Calculated properties

Task: estimate the r²SCAN result for FeMn (P-3m1).
Answer: volume per atom 13.4 Å³/atom

Task: estimate the r²SCAN+rVV10 shifted to the HSE06 gap result for AlRbS₃ (Cc).
Answer: photon energy at which the direct absorption coefficient reaches 1 μm⁻¹ 3.77 eV, computed blueshift of the absorption onset from the bandgap 0.22 eV, photon energy at which the direct absorption coefficient reaches 10 μm⁻¹ 5.40 eV, optical absorption coefficient for vertical transitions at a wavelength of 589 nm 0.00 per μm and ideal PCE at 0.5 μm absorber thickness (direct transitions only) 0.4 %

Task: estimate the r²SCAN result for the (120) face of Fe₄Ir (I4/m).
Answer: electron work function 3.91 eV

Q: What does r²SCAN+U give for BaLa₂O₅Ti (Immm)?
A: The Ti–O nearest-neighbor distance is 2.01 Å, the La–O nearest-neighbor distance is 2.43 Å and the Ba–O nearest-neighbor distance is 3.00 Å.

Task: estimate the r²SCAN result for IrPdGe2 (P21/m).
Answer: CIELAB lightness L* 74, colour parameter a* -3, colour coordinate b* 0.00 and C* (CIELAB color) 3

Task: estimate the r²SCAN+U and HSE06 result for CuNiO₁₂V₄ (C2).
Answer: peak electromechanical coupling k² of the shear thickness mode 0.6 %, maximum clamped-film piezoelectric constant e31,f 0.23 C/m² and maximum piezoelectric energy-harvesting figure of merit (FOM) 0.5 GPa

Q: What does r²SCAN+rVV10 give for face-centered cubic Pd (100) on orthorhombic SrGd₂O₄ (001) (remark: this method failed a lab check: work of separation)?
A: The work of separation is 1.56 J/m².

Q: What does r²SCAN+rVV10 give for trigonal PtSe₂ (0001) on α-SrTa₂O₆ (101)?
A: The minimum distance across the interface d_min is 2.94 Å and the interfacial dipole energy is 0.57 eV.

Task: estimate the r²SCAN+rVV10 result for tetragonal VNi₃ (112) on cubic GaN (110) (remark: this method failed a lab check: work of separation).
Answer: work of separation 3.22 J/m²

Q: What does r²SCAN+rVV10 shifted to the HSE06 gap give for Ag₂Cs₂Te₄U (C2/m)?
A: The computed blueshift of the absorption onset from the bandgap is 0.46 eV, the photon energy at which the direct absorption coefficient reaches 10 μm⁻¹ is 2.15 eV, the optical absorption coefficient for vertical transitions at a wavelength of 589 nm is 7.5 per μm and the ideal PCE at 0.5 μm absorber thickness (direct transitions only) is 20.3 %.

Task: estimate the r²SCAN result for Al₉Rh₄Sc₁₁ (Cmmm).
Answer: unscreened intraband plasma energy 2.63 eV, unscreened plasma energy (minimum over polarisation directions) 1.40 eV, lowest bulk plasmon energy 13.72 eV, −ε′/ε″ (633 nm) 0.08, fraction of incident sunlight absorbed by an opaque specimen 42 % and visible light transmittance of a 10 nm film 24 %

Q: What does r²SCAN give for PbSn2HgSe4 (Imma) (Imma order with 62% unlike pairs)?
A: The volume per atom is 26.9 Å³/atom.